Calculated properties

Within SevenNet-l3i5 (machine-learned potential), SnSi2Ge3 in P3m1 is found to have a cell volume V of 145.0 Å³ and a number of atoms in the cell of 6.
Within HSE06 hybrid DFT, Tl2AsBi in I-42d is found to have a cell volume (16 atoms) of 564.7 Å³.